Compound  Space group  Theory  net spin moment [μB/atom]
TiCoPtZn intermetallic  F-43m, No. 216  r²SCAN  0.0
Sc4B (scandium boride)  Cmcm, No. 63  r²SCAN  0.0
SrSnNbN3 (strontium tin niobium nitride)  P21/m, No. 11  r²SCAN  0.0
Ca2Sb  P4/nmm  r2SCAN+rVV10  0.3